{"formula": "La4CoNi2", "sg": "C2/m", "xc": "r2SCAN meta-GGA", "net magnetic moment [μB per atom]": 0.00}
{"formula": "Sr6Ag2Zn", "sg": "Fmmm", "xc": "r2SCAN meta-GGA", "bulk over shear modulus": 1.68, "longitudinal sound speed [km/s]": 3.03, "transverse sound speed [km/s]": 1.75, "mean sound speed [km/s]": 1.94, "Debye temperature [K]": 172, "minimum lattice thermal conductivity [W/(m K)]": 0.32}
{"formula": "MoO3", "sg": "P63/m", "case": "point defect N_{O}, Wyckoff site 6h, x = 0.5, y = 0.42, z = 0.25", "xc": "r2SCAN with HSE06 band edges", "transition level below conduction band (+3/+2) [eV]": 3.69, "transition level above valence band (+2/+1) [eV]": 1.48, "transition level below conduction band (+2/+1) [eV]": 2.84, "transition level above valence band (+1/-1) [eV]": 2.23, "transition level below conduction band (+1/-1) [eV]": 2.10}
{"formula": "Y2Ga2GeSi", "sg": "Amm2", "xc": "r2SCAN meta-GGA", "interband ε2 (3 eV)": 21, "interband ε2 (5 eV)": 8.1}
{"formula": "MgPdF4", "sg": "Cmmm", "xc": "r2SCAN meta-GGA", "energy above hull [meV/atom]": 34, "cohesive energy [eV/atom]": 4.14, "density [g/cm³]": 4.57}
{"formula": "ScMo3", "sg": "Immm", "xc": "r2SCAN meta-GGA", "width of hyperbolic range [eV]": 0.00, "mean interband ε2 from 800 to 2500 nm": 50}
{"formula": "Y2Cu5Bi", "sg": "Amm2", "xc": "PET-MAD, harmonic, on a structure that the potential relaxed and DFT didn't", "lowest optical phonon at Γ (negative if imaginary) by a learned potential [cm⁻¹]": 6, "highest phonon at Γ without the LO shift by a learned potential [cm⁻¹]": 281, "lowest phonon among the waves that double the cell (negative if imaginary) by a learned potential [cm⁻¹]": 3, "most imaginary phonon (negative, or 0 if there is none) by a learned potential [cm⁻¹]": 0, "top of the phonon spectrum by a learned potential [cm⁻¹]": 296, "mean phonon frequency by a learned potential [cm⁻¹]": 138}
{"formula": "2-MnP4", "xc": "r2SCANh", "formation energy [eV per atom]": -0.23}
{"formula": "AlIn3Br12", "sg": "C2", "xc": "HSE06+D3", "density [g/cm³]": 4.363, "mean distance to the nearest neighbour [Å]": 2.607, "lattice constant a [Å]": 13.27, "lattice constant b [Å]": 11.60, "lattice constant c [Å]": 6.685, "β of the conventional cell [°]": 100.2}
{"formula": "RbCdInI4", "sg": "P21/m", "xc": "r2SCAN+rVV10", "field gradient Vzz (In) [×10²¹ V/m²]": -1.73, "field gradient's asymmetry (In)": 0.76, "quadrupole coupling size (In) [MHz]": 32.2, "highest NQR line (In) [MHz]": 5.11}
{"formula": "InSnSb", "sg": "P3m1", "xc": "PBEsol + SOC", "plasma energy [eV]": 6.3, "root mean square Fermi speed [×10⁶ m/s]": 1.08, "coupling weighted logarithmic mean phonon energy [meV]": 6.9, "coupling weighted root mean square phonon energy [meV]": 9.4, "lambda times mean square phonon energy [meV²]": 61, "phonon energy below which half of lambda lies [meV]": 7.1}
{"formula": "MnGaGe", "sg": "P4/nmm", "case": "double counting: fixed, bands: r2scan, kelvin: 300", "xc": "r2SCAN+DMFT at 300 K with a fixed double counting", "magnetic ions' share of the states at the poorer edge of the gap by DMFT, taken as 0 if there is no gap or a wide band sets it [%]": 0.00}